Simulation summary

Calculations on orthorhombic Y3SbAs2 in No. 71 with r2SCAN+rVV10 yield a free-carrier plasma frequency of 2.04 eV, a r.m.s. Fermi speed of 6.63 ×10⁵ m/s, a ρ_0λ product of 79.0 ×10⁻¹⁶ Ω m², a lowest Drude plasma frequency of 1.95 eV, a maximum plasma frequency of 2.11 eV and a ρλ along the most favorable axis of 73.4 ×10⁻¹⁶ Ω m².
With DFT (r2SCAN), we obtain for rhombohedral intermetallic Mg7Pd in No. 166 a free-carrier plasma frequency of 6.20 eV, a r.m.s. Fermi speed of 9.97 ×10⁵ m/s, a ρ_0λ product of 13.4 ×10⁻¹⁶ Ω m², a lowest Drude plasma frequency of 5.79 eV, a maximum plasma frequency of 6.39 eV and a ρλ along the most favorable axis of 12.7 ×10⁻¹⁶ Ω m².
Calculations on orthorhombic calcium copper silicide (Ca4Cu4Si3) in No. 63 with DFT (r2SCAN) yield a free-carrier plasma frequency of 2.65 eV, a r.m.s. Fermi speed of 4.10 ×10⁵ m/s, a ρ_0λ product of 32.2 ×10⁻¹⁶ Ω m², a lowest Drude plasma frequency of 1.76 eV, a maximum plasma frequency of 3.59 eV and a ρλ along the most favorable axis of 20.1 ×10⁻¹⁶ Ω m².
With DFT (r2SCAN), we obtain for monoclinic intermetallic Sr3Ni2In3 in No. 12 a free-carrier plasma frequency of 3.83 eV, a r.m.s. Fermi speed of 5.70 ×10⁵ m/s, a ρ_0λ product of 19.9 ×10⁻¹⁶ Ω m², a lowest Drude plasma frequency of 2.89 eV, a maximum plasma frequency of 4.36 eV and a ρλ along the most favorable axis of 15.4 ×10⁻¹⁶ Ω m².
Calculations on orthorhombic intermetallic Mg2Ag7Sn2Bi in No. 65 with DFT (r2SCAN) yield a free-carrier plasma frequency of 5.62 eV, a r.m.s. Fermi speed of 8.69 ×10⁵ m/s, a ρ_0λ product of 14.6 ×10⁻¹⁶ Ω m², a lowest Drude plasma frequency of 4.57 eV, a maximum plasma frequency of 6.52 eV and a ρλ along the most favorable axis of 11.2 ×10⁻¹⁶ Ω m².
With r2SCAN+rVV10, we obtain for Ba3PbI2 in C2/c a free-carrier plasma frequency of 0.30 eV, a r.m.s. Fermi speed of 2.06 ×10⁵ m/s, a lowest Drude plasma frequency of 0.25 eV, a maximum plasma frequency of 0.34 eV and a ρλ along the most favorable axis of 984 ×10⁻¹⁶ Ω m².
Calculations on orthorhombic hafnium copper carbide (Hf2CuC) in No. 63 with DFT (r2SCAN) yield a free-carrier plasma frequency of 3.38 eV, a r.m.s. Fermi speed of 3.72 ×10⁵ m/s, a ρ_0λ product of 17.9 ×10⁻¹⁶ Ω m², a lowest Drude plasma frequency of 2.98 eV, a maximum plasma frequency of 4.02 eV and a ρλ along the most favorable axis of 13.9 ×10⁻¹⁶ Ω m².
Calculations on monoclinic CoN2Se2 in No. 12 with r2SCAN+rVV10 yield a free-carrier plasma frequency of 2.02 eV, a r.m.s. Fermi speed of 2.72 ×10⁵ m/s, a ρ_0λ product of 33.9 ×10⁻¹⁶ Ω m², a lowest Drude plasma frequency of 0.14 eV, a maximum plasma frequency of 2.48 eV and a ρλ along the most favorable axis of 22.6 ×10⁻¹⁶ Ω m².
Calculations on Ti4MoTe4 in I4/m with DFT (r2SCAN) yield a free-carrier plasma frequency of 0.80 eV, a r.m.s. Fermi speed of 1.65 ×10⁵ m/s, a ρ_0λ product of 133 ×10⁻¹⁶ Ω m², a lowest Drude plasma frequency of 0.73 eV, a maximum plasma frequency of 0.84 eV and a ρλ along the most favorable axis of 127 ×10⁻¹⁶ Ω m².
Calculations on BiZr2Se6 in C2/m with r2SCAN+rVV10 yield a free-carrier plasma frequency of 1.62 eV, a r.m.s. Fermi speed of 3.03 ×10⁵ m/s, a ρ_0λ product of 63.5 ×10⁻¹⁶ Ω m², a lowest Drude plasma frequency of 0.79 eV, a maximum plasma frequency of 2.17 eV and a ρλ along the most favorable axis of 34.7 ×10⁻¹⁶ Ω m².
With DFT (r2SCAN), we obtain for cubic intermetallic ScTiZn2 in No. 225 a free-carrier plasma frequency of 3.17 eV, a r.m.s. Fermi speed of 3.86 ×10⁵ m/s and a ρ_0λ product of 20.1 ×10⁻¹⁶ Ω m².
Calculations on B2 TaW with DFT (r2SCAN) yield a free-carrier plasma frequency of 8.06 eV, a r.m.s. Fermi speed of 7.21 ×10⁵ m/s and a ρ_0λ product of 6.22 ×10⁻¹⁶ Ω m².
With DFT (r2SCAN), we obtain for orthorhombic hafnium zirconium nitride (Hf2ZrN) in No. 65 a free-carrier plasma frequency of 3.73 eV, a r.m.s. Fermi speed of 4.91 ×10⁵ m/s, a ρ_0λ product of 18.3 ×10⁻¹⁶ Ω m², a lowest Drude plasma frequency of 2.99 eV, a maximum plasma frequency of 4.28 eV and a ρλ along the most favorable axis of 14.5 ×10⁻¹⁶ Ω m².
With DFT (r2SCAN), we obtain for tetragonal titanium molybdenum carbide (Ti4MoC4) in No. 87 a free-carrier plasma frequency of 3.79 eV, a r.m.s. Fermi speed of 3.91 ×10⁵ m/s, a ρ_0λ product of 14.1 ×10⁻¹⁶ Ω m², a lowest Drude plasma frequency of 3.58 eV, a maximum plasma frequency of 4.19 eV and a ρλ along the most favorable axis of 10.6 ×10⁻¹⁶ Ω m².
With DFT (r2SCAN), we obtain for orthorhombic copper cobalt tin sulfide (CuCo3Sn2S8) in No. 44 a free-carrier plasma frequency of 0.66 eV, a r.m.s. Fermi speed of 1.60 ×10⁵ m/s, a ρ_0λ product of 206 ×10⁻¹⁶ Ω m², a lowest Drude plasma frequency of 0.33 eV, a maximum plasma frequency of 0.89 eV and a ρλ along the most favorable axis of 119 ×10⁻¹⁶ Ω m².
With DFT (r2SCAN), we obtain for tetragonal intermetallic NiCuSn4 in No. 123 a free-carrier plasma frequency of 6.35 eV, a r.m.s. Fermi speed of 9.28 ×10⁵ m/s, a ρ_0λ product of 11.9 ×10⁻¹⁶ Ω m², a lowest Drude plasma frequency of 6.14 eV, a maximum plasma frequency of 6.74 eV and a ρλ along the most favorable axis of 10.8 ×10⁻¹⁶ Ω m².